Simulation summary

Within PBE0, alpha-CuInSe2 is found to have a cell volume (Z = 4) of 397.1 Å³.

Within DFT (PBEsol), KLiMoO4 (Cm) is found to have a cell volume (28 atoms) of 469.7 Å³ and a volume per atom of 16.78 Å³.

Within DFT (PBE), B20 CoSi (P2_13) is found to have a volume of the conventional unit cell (Z = 4) of 86.87 Å³ and a volume per atom of 10.86 Å³.

Within PET-OMat-S (machine-learned potential), rhombohedral Mg3Ni2In2 (R-3m) is found to have a cell volume (hexagonal axes) of 377.2 Å³ and a number of atoms in the cell of 21.

monoclinic NaMg3(HAsO4)2(AsO4) (C2/c) was studied in r2SCANh, where its volume of the unit cell (84 atoms) equals 911.4 Å³ and its volume per atom equals 10.85 Å³.

Within vdW-DF2, tetragonal KLi2SeCl (I4mm) is found to have a cell volume (10 atoms) of 242.4 Å³ and a volume per atom of 24.24 Å³.

Within DFT (r2SCAN), rhombohedral Li23Zr12N23 (R3) is found to have a conventional cell volume (hexagonal axes) of 1825 Å³ and a number of formula units Z of 3.

monoclinic HfZr4O (C2/c) was studied in DFT (r2SCAN), where its unit cell volume equals 473.5 Å³, its number of atoms in the cell equals 24 and its volume per atom equals 19.73 Å³.